Crystal & Space group & System & Method & Result & observed \\
\hline
Hf4Zr2Ta6O27 (hafnium zirconium tantalum oxide) & No. 38 & - & DFT-HSE06 & volume 14.0 Å³ per atom & - \\
Hf-V-W compound HfV4W & No. 216 & - & MACE-MPA-0 (machine-learned potential) & shear modulus (Hill average) 72.54 GPa; Young's modulus (Hill average) 194.7 GPa; elastic constant C11 281.1 GPa; elastic constant C12 167.3 GPa; elastic constant C44 85.29 GPa; Poisson's ratio (Hill average) 0.342 & - \\
YBiGeO5 & No. 61 & - & DFT-r2SCAN & electron density of states mass 0.56 m_e; effective density of conduction states at 300 K 1.1e+19 per cm³; distance to the next conduction band 0.30 eV; hole mass 5.1 m_e; hole density of states mass 6.7 m_e; effective density of valence states at 300 K 4.3e+20 per cm³ & - \\
NaCu(SO4)F & C2/c & - & DFT-r2SCAN & bulk over shear modulus 2.13; longitudinal sound speed 5.03 km/s; transverse sound speed 2.70 km/s; mean sound speed 3.01 km/s; Debye temperature 396 K; minimum lattice thermal conductivity 1.1 W/(m K) & - \\
monoclinic GaTe & C2/m & +4.5% uniaxial strain along [010], other dimensions held & r²SCAN+D3(BJ) & mean distance to the nearest neighbour 2.548 Å; shortest distance from Te to its first shell of neighbours 2.645 Å; longest distance from Te to its first shell of neighbours 2.720 Å & - \\
Ta2Ni5Ir2Se (tantalum nickel iridium selenide) & No. 139 & - & r²SCAN+rVV10 & calculated band gap 0.00 eV & - \\
TlRh2O4 (thallium rhodium oxide) & No. 62 & - & DFT-r2SCAN & net moment 0.00 μB per atom & - \\
Ta3AuC2 (tantalum gold carbide) & No. 194 & - & DFT-r2SCAN & plasma frequency 3.63 eV; rms Fermi velocity 4.77 ×10⁵ m/s; resistivity times mean free path 18.8 ×10⁻¹⁶ Ω m²; lowest plasma frequency 3.49 eV; highest plasma frequency 3.69 eV; resistivity times mean free path along best axis 18.1 ×10⁻¹⁶ Ω m² & - \\
Hg6SeSTe4 & No. 5 & - & DFT-r2SCAN & volume 31.1 Å³ per atom & - \\
NaLi2AcP2 (sodium lithium actinium phosphide) & No. 164 & - & DFT-HSE06 & lattice constant a 4.390 Å; lattice constant c 7.227 Å; density 4.487 g/cm³; mean distance to the nearest neighbour 2.734 Å; shortest distance from P to its first shell of neighbours 2.627 Å; longest distance from P to its first shell of neighbours 3.152 Å & - \\
Ag6Mo2O7ClF3 & No. 156 & free holes & r²SCAN with spin–orbit coupling & highest power factor over relaxation time (300 K) 12 ×10¹⁰ W/(m K² s); highest power factor over relaxation time (600 K) 18 ×10¹⁰ W/(m K² s); highest power factor over relaxation time (900 K) 21 ×10¹⁰ W/(m K² s) & - \\
CuZn10GaS12 & Cm & - & r²SCANh & net moment 0.00 μB per atom & - \\
Li4Pt2AlGe (lithium platinum aluminum germanide) & No. 115 & - & DFT-r2SCAN & unscreened plasma energy of free electrons 6.49 eV; least unscreened plasma energy over polarisations 5.77 eV; lowest plasmon 15.50 eV; plasmonic quality −ε1/ε2 at 633 nm 2.8; sunlight absorbed by an opaque piece 21 %; daylight through a 10 nm film 51 % & - \\
LaAgO2 (lanthanum silver oxide) & No. 194 & - & HISS & calculated smallest direct gap 4.716 eV & - \\
silver aluminum ditelluride (AgAlTe2) & No. 31 & - & DFT-HSE06 & calculated least direct gap 0.79 eV; calculated band gap with spin-orbit coupling 0.68 eV; calculated least direct gap with spin-orbit coupling 0.73 eV & AgAlTe2 (chalcopyrite, I-42d): band gap 2.27 eV (direct), band gap 2.27 eV (300 K) \\
Ca-Cu-Ag compound Ca6Cu2Ag & No. 71 & - & DFT-r2SCAN & plasma frequency 2.52 eV; rms Fermi velocity 3.09 ×10⁵ m/s; resistivity times mean free path 26.2 ×10⁻¹⁶ Ω m²; lowest plasma frequency 2.40 eV; highest plasma frequency 2.62 eV; resistivity times mean free path along best axis 24.4 ×10⁻¹⁶ Ω m² & - \\